DFT results

crystal & space group & method & result \\
\hline
intermetallic MgFeRh & P4/nmm & r²SCAN & d ln M/d ln V 0.30; incompressibility K 86.5 GPa \\
yttrium vanadium iridium silicide (Y$_2$VIr$_4$Si$_3$) & P-4m2 & r²SCAN & d ln M/d ln V 3.98; incompressibility K 189 GPa \\
calcium palladium germanide (Ca$_5$Pd$_2$Ge) & I4/mcm & r²SCAN & d ln M/d ln V -1.98; incompressibility K 40.9 GPa \\
intermetallic Ni$_4$Cu$_3$ & I4/mmm & r²SCAN & d ln M/d ln V 1.15; incompressibility K 191 GPa \\
iron ruthenium phosphide (FeRuP$_2$) & P2$_1$/m & r²SCAN & d ln M/d ln V 7.24; incompressibility K 177 GPa \\
scandium titanium phosphide (ScTiP) & P4/nmm & r²SCAN & d ln M/d ln V 1.81; incompressibility K 126 GPa \\
intermetallic Gd$_2$Co$_2$Al & Immm & r²SCAN & d ln M/d ln V 0.53; incompressibility K 77.9 GPa \\
intermetallic Ni$_2$Pt$_3$Cu$_3$ & Immm & r²SCAN & d ln M/d ln V 1.26; incompressibility K 209 GPa \\
scandium nickel germanide (Sc$_2$NiGe$_2$) & C2/m & r²SCAN & d ln M/d ln V 0.27; incompressibility K 114 GPa \\
tantalum chromium carbide (Ta$_2$Cr$_2$C$_3$) & C2/m & r²SCAN & d ln M/d ln V 3.69; incompressibility K 216 GPa \\
VFeNi2 & P4/mmm & r²SCAN & d ln M/d ln V 1.77 \\
C$_4$H$_{14}$CoN$_2$O$_6$P$_2$ & C2/c & r²SCAN+rVV10 & d ln M/d ln V 0.01; incompressibility K 21.0 GPa \\
intermetallic Fe$_3$CuAl$_4$ & P4/mmm & r²SCAN & d ln M/d ln V 2.34; incompressibility K 114 GPa \\
Co$_5$Si$_2$B & I4/mcm & r²SCAN & d ln M/d ln V 1.15; incompressibility K 235 GPa \\
orthorhombic yttrium nickelate & - & r²SCAN+U & d ln M/d ln V 1.19; incompressibility K 185 GPa \\
yttrium manganese iridium silicide (Y$_2$MnIr$_3$Si$_4$) & P-4m2 & r²SCAN & d ln M/d ln V 1.10; incompressibility K 161 GPa \\